[HSE06] Ag2S3 in Fdd2, #43: unit-cell volume = 1026 Å³, number of formula units Z = 8
[PBE] MgGa2O4 in R3m, #160: unit-cell volume (hexagonal axes) = 447.9 Å³, number of atoms in the cell = 42
[r2SCAN] Sr5Ru3 in Pmmm: unit-cell volume = 275.5 Å³, number of formula units Z = 1
[r2SCAN+rVV10] AlGaGe2Se2 in P2/m, #10: unit-cell volume = 290.0 Å³, number of atoms in the cell = 12, volume per atom = 24.17 Å³
[r2SCAN+rVV10] CsTl2LaCl6 in R3, #146: unit-cell volume (hexagonal axes, 30 atoms) = 1072 Å³, volume per atom = 35.72 Å³
[r2SCAN] Pd2I3Br in P-4: unit-cell volume = 782.4 Å³, number of formula units Z = 4
[PET-OMATPES (a learned potential that was trained on r2SCAN), at its own relaxed structure and not DFT's] L12 PdAu3 in Pm-3m: unit-cell volume (4 atoms) = 67.48 Å³
[LDA] SiGe7 in P-43m, #215: unit-cell volume = 177.7 Å³, number of atoms in the cell = 8